Computed values

r2SCAN meta-GGA run on CoFeMnSb (space group F-43m) finished: mean Bader charge (Mn) = 0.56 e, mean Bader charge (Fe) = -0.18 e, mean Bader charge (Co) = -0.31 e, mean Bader charge (Sb) = -0.07 e
r2SCAN meta-GGA run on Ga₁₀La₂Zn (space group I4/mmm) finished: mean Bader charge (La) = 1.49 e, mean Bader charge (Zn) = -0.14 e, mean Bader charge (Ga) = -0.28 e
r2SCAN meta-GGA run on EuIn₄Pd (space group Cmcm) finished: mean Bader charge (Eu) = 1.27 e, mean Bader charge (Pd) = -1.01 e, mean Bader charge (In) = -0.06 e
r2SCAN meta-GGA run on Al₃Au₆Ca (space group P1) finished: mean Bader charge (Ca) = 1.46 e, mean Bader charge (Au) = -1.17 e, mean Bader charge (Al) = 1.86 e